Computed values

## Zn2Sb (space group P4/nmm)
GGA-PBEsol results
unit cell volume (Z = 2): 111.9 Å³